Computed values

Formula; Symmetry; Method; Remark; Result; experiment
TlFeMo2O8; P-3m1, No. 164; r2SCAN+U; -; "energy above hull (E_hull) 8 meV/atom; crystallographic density D_x 4.65 g/cm3; DFT+SOC formation energy -1.776 eV atom⁻¹"; -
Mo2P4O15; P21/c; r2SCAN+U; -; "energy above hull (E_hull) 0.0 meV/atom; crystallographic density D_x 3.13 g/cm3"; -
Tl2Hg2PdCl8; C2/m, No. 12; r2SCAN+rVV10; -; "energy above hull (E_hull) 0.0 meV/atom; cohesive energy 2.59 eV atom⁻¹; crystallographic density D_x 5.87 g/cm3; DFT+SOC formation energy -0.934 eV atom⁻¹"; -
SrFeSi4O10; P4/ncc, No. 130; r2SCAN+U; -; "energy above hull (E_hull) 1 meV/atom; crystallographic density D_x 3.17 g/cm3"; -
CoPuF5; C2/c, No. 15; r2SCAN+U; -; "energy above hull (E_hull) 98 meV/atom; crystallographic density D_x 5.94 g/cm3; DFT+SOC formation energy -3.298 eV atom⁻¹"; -
Cs2GeP2; Ibam; r2SCAN+rVV10; -; "energy above hull (E_hull) 0.0 meV/atom; cohesive energy 3.08 eV atom⁻¹; crystallographic density D_x 3.96 g/cm3"; -
RbNaAsS3; C2/m; r2SCAN+rVV10; -; "energy above hull (E_hull) 69 meV/atom; cohesive energy 3.23 eV atom⁻¹; crystallographic density D_x 2.70 g/cm3"; -
Ag5InF8; I-4, No. 82; r2SCAN; -; "energy above hull (E_hull) 14 meV/atom; cohesive energy 3.33 eV atom⁻¹; crystallographic density D_x 7.25 g/cm3"; -
CsHI4; P-1; r2SCAN+rVV10; -; "energy above hull (E_hull) 37 meV/atom; cohesive energy 2.09 eV atom⁻¹; crystallographic density D_x 4.18 g/cm3; DFT+SOC formation energy -0.595 eV atom⁻¹"; -
BaAg2F4; I4_1/a, No. 88; r2SCAN; -; "energy above hull (E_hull) 46 meV/atom; cohesive energy 4.02 eV atom⁻¹; crystallographic density D_x 5.79 g/cm3"; -
Ca3Ce2TiP6; C2/m, No. 12; r2SCAN; -; "energy above hull (E_hull) 56 meV/atom; cohesive energy 4.66 eV atom⁻¹; crystallographic density D_x 3.83 g/cm3"; -
Rb3PrO3; Imma, No. 74; r2SCAN; 4f levels left out; "energy above hull (E_hull) 33 meV/atom; crystallographic density D_x 4.45 g/cm3"; -
(N2)(AsF5); P1, No. 1; r2SCAN+rVV10; -; "energy above hull (E_hull) 14 meV/atom; cohesive energy 3.82 eV atom⁻¹; crystallographic density D_x 2.52 g/cm3"; -
Ti4Sn(PO4)6; R-3; r2SCAN; -; "energy above hull (E_hull) 0.0 meV/atom; cohesive energy 5.85 eV atom⁻¹; crystallographic density D_x 3.21 g/cm3; DFT+SOC formation energy -2.692 eV atom⁻¹"; -
Cs2KCu2F7; I4/mmm, No. 139; r2SCAN+U; -; "energy above hull (E_hull) 29 meV/atom; crystallographic density D_x 4.77 g/cm3"; -
K2PtBr4; P4/mmm; r2SCAN+rVV10; -; "energy above hull (E_hull) 36 meV/atom; cohesive energy 3.25 eV atom⁻¹; crystallographic density D_x 4.33 g/cm3; DFT+SOC formation energy -1.253 eV atom⁻¹"; formation enthalpy -915 kJ/mol (298 K)
Li2VWO6; P1; r2SCAN+U; -; "energy above hull (E_hull) 34 meV/atom; crystallographic density D_x 5.79 g/cm3"; -
Ba10YBi9O30; P-1; r2SCAN; -; "energy above hull (E_hull) 0.0 meV/atom; cohesive energy 4.74 eV atom⁻¹; crystallographic density D_x 7.73 g/cm3; DFT+SOC formation energy -2.043 eV atom⁻¹"; -
Cr2(SO4)3; R-3; r2SCAN+U; -; "energy above hull (E_hull) 0.0 meV/atom; crystallographic density D_x 3.08 g/cm3"; density 3.01 g/cm³ (298 K)
Tm2GeI2; R-3m, No. 166; r2SCAN+rVV10; 4f levels left out; "energy above hull (E_hull) 0.0 meV/atom; crystallographic density D_x 7.10 g/cm3; DFT+SOC formation energy -1.389 eV atom⁻¹"; -
Tl2AcScTe4; P2/m; r2SCAN+rVV10; -; "energy above hull (E_hull) 57 meV/atom; cohesive energy 4.00 eV atom⁻¹; crystallographic density D_x 6.96 g/cm3; DFT+SOC formation energy -1.119 eV atom⁻¹"; -
C14H17NO2; P2_1, No. 4; r2SCAN+rVV10; -; "energy above hull (E_hull) 131 meV/atom; cohesive energy 4.85 eV atom⁻¹; crystallographic density D_x 1.38 g/cm3"; -
Na2Tl2PdO6; C2/m, No. 12; r2SCAN; -; "energy above hull (E_hull) 37 meV/atom; cohesive energy 3.52 eV atom⁻¹; crystallographic density D_x 7.12 g/cm3; DFT+SOC formation energy -1.006 eV atom⁻¹"; -
C20H30F6FeP; C2/m; r2SCAN+rVV10; -; "energy above hull (E_hull) 55 meV/atom; cohesive energy 4.58 eV atom⁻¹; crystallographic density D_x 1.57 g/cm3"; -